Compound, Symmetry, System, Functional, Remark, Transition level above valence band (0/-1) [eV], Transition level below conduction band (0/-1) [eV]
CaSiN₂, #61, "substitutional Li on the Ca site (LiCa), Wyckoff position 8c at (0.24, 0.51, 0.57)", DD-RSH-CAM, further charges may be stable, 0.81, 4.64